DFT results

- Ba2RuO5(OH) (Cm): r2SCAN principal EFG component V_zz at the Ba site 8.32 ×10²¹ V/m², EFG asymmetry parameter η at the Ba site 0.88, magnitude of the Ba quadrupole coupling constant 47.5 MHz, position of the highest-frequency peak in the barium NQR spectrum 26.6 MHz, principal EFG component V_zz at the Ru site -11.2 ×10²¹ V/m², EFG asymmetry parameter η at the Ru site 0.76
- CoB (Cmcm): r2SCAN principal EFG component V_zz at the Co site -0.44 ×10²¹ V/m², EFG asymmetry parameter η at the Co site 0.47, magnitude of the Co quadrupole coupling constant 4.47 MHz, position of the highest-frequency peak in the cobalt NQR spectrum 0.936 MHz, principal EFG component V_zz at the B site 0.18 ×10²¹ V/m², EFG asymmetry parameter η at the B site 0.98
- Hf3Pt12Al (P4/mmm): r2SCAN plasma energy 2.51 eV, Fermi velocity v_F (rms) 3.67 ×10⁵ m/s, ρλ 32.2 ×10⁻¹⁶ Ω m², minimum plasma frequency 2.18 eV, maximum plasma frequency 2.66 eV, ρλ product along the best axis 29.4 ×10⁻¹⁶ Ω m²
- La4Pd2Zn2BC (I4/mmm), -2.4% uniaxial strain along [100]: r2SCAN+SOC theoretical bandgap energy 0.0 eV